orthorhombic CoCuAl2 (space group Imm2) by PBEsol => unit cell volume (Z = 2) 99.80 Å³, volume per atom 12.47 Å³
orthorhombic AgCNTe (space group Pnnm) by PBEsol => unit cell volume 401.6 Å³, number of formula units Z 4